compound  space group  system  method  work function Φ [eV]
Hf4TiC5  I4/m  (100) surface, ending in HfC over HfC and HfC  r2SCAN  3.76